We ran hybrid DFT (HSE06) on Pb2TiNbO6 [P4/mmm] and found that its volume of the conventional unit cell (10 atoms) is 126.7 Å³ and its volume per atom is 12.67 Å³. When Sb4Se4Br3Cl [No. 156] is calculated with HSE06+D3, the volume of the conventional unit cell (12 atoms) is 359.0 Å³ and the volume per atom is 29.92 Å³. We ran PET-OMAD-S (machine-learned potential) on Y2O3 (yttrium oxide) [No. 167] and found that its volume of the conventional unit cell (hexagonal axes, 30 atoms) is 427.7 Å³ and its volume per atom is 14.26 Å³. When TiVCN [No. 160] is calculated with rev-vdW-DF2, the volume of the conventional unit cell (hexagonal axes) is 111.1 Å³ and the number of formula units Z is 3. We ran r²SCAN+U on palladium vanadium oxide (PdV4O9) [No. 85] and found that its volume of the conventional unit cell (Z = 2) is 328.7 Å³. We ran DFT (r2SCAN) on strontium iron platinum oxide (Sr4FePtO8) [No. 65] and found that its volume of the conventional unit cell (Z = 2) is 382.2 Å³. We ran DFT (r2SCAN) on CoNi intermetallic [No. 12] and found that its volume of the conventional unit cell (8 atoms) is 84.89 Å³ and its volume per atom is 10.61 Å³. When AgCN (silver cyanide) [No. 183] is calculated with r²SCAN+D3(BJ), the volume of the conventional unit cell is 50.14 Å³ and the number of formula units Z is 1. We ran hybrid DFT (HSE06) on Ni3Co2 [Cmmm] and found that its volume of the conventional unit cell (10 atoms) is 112.5 Å³ and its volume per atom is 11.25 Å³. We ran MACE-MPA-0 (machine-learned potential) on NaO4I [C2/c] and found that its volume of the conventional unit cell (Z = 4) is 383.5 Å³. We ran DFT (r2SCAN) on Rb2NaHoF6 [Fm-3m] and found that its volume of the conventional unit cell (Z = 4) is 682.4 Å³. When LaPt2Al intermetallic [No. 166] is calculated with DFT (PBEsol), the volume of the conventional unit cell (hexagonal axes) is 243.8 Å³ and the number of formula units Z is 3. We ran DFT (r2SCAN) on RaNiSi [Cmce] and found that its volume of the conventional unit cell is 615.6 Å³ and its number of atoms in the cell is 24. We ran DFT (PBEsol) on HfZr5Rh4Cu2 intermetallic [No. 107] and found that its volume of the conventional unit cell is 408.6 Å³ and its number of formula units Z is 2. We ran DFT (r2SCAN) on nickel telluride (Ni3Te4) [No. 227] and found that its volume of the conventional unit cell is 1212 Å³ and its number of formula units Z is 8. When YPt6Sb [P4/mmm] is calculated with DFT (r2SCAN), the volume of the conventional unit cell (8 atoms) is 135.0 Å³ and the volume per atom is 16.88 Å³. When MoCuRu3Ni3 intermetallic [No. 25] is calculated with DFT (r2SCAN), the volume of the conventional unit cell is 100.5 Å³ and the number of formula units Z is 1. We ran r²SCAN+rVV10 on strontium aluminum arsenide (Sr3AlAs3) [No. 64] and found that its volume of the conventional unit cell is 1593 Å³, its number of formula units Z is 8 and its volume per atom is 28.45 Å³. We ran DFT (r2SCAN) on Ni3InGa2 intermetallic [No. 191] and found that its volume of the conventional unit cell (Z = 2) is 179.6 Å³. We ran LDA+U on gold zinc tin sulfide (Au2ZnSnS4) [No. 121] and found that its volume of the conventional unit cell is 342.4 Å³, its number of atoms in the cell is 16 and its volume per atom is 21.40 Å³. We ran DFT (LDA) on TiIrGe [P-6m2] and found that its volume of the conventional unit cell (3 atoms) is 43.57 Å³ and its volume per atom is 14.52 Å³. When TiPtGe [P-6m2] is calculated with DFT (PBEsol), the volume of the conventional unit cell (Z = 1) is 45.21 Å³ and the volume per atom is 15.07 Å³. We ran DFT (r2SCAN) on YTeF [No. 187] and found that its volume of the conventional unit cell is 63.35 Å³, its number of atoms in the cell is 3 and its volume per atom is 21.12 Å³. We ran DFT (r2SCAN) on Zr2Ta2NbFe intermetallic [No. 12] and found that its volume of the conventional unit cell (12 atoms) is 223.1 Å³.